First-principles data

compound & symmetry & theory & energy above hull [meV/atom] & cohesive energy [eV/atom] & states at Fermi level [per eV per atom] & unenhanced Sommerfeld coefficient [mJ/(mol K²)] & density [g/cm³] & formation energy with spin-orbit coupling [eV/atom] \\
\hline
TaPd4Au3 & #12 & DFT-r2SCAN & 9 & 4.61 & 0.49 & 9.28 & 15.55 & -0.296 \\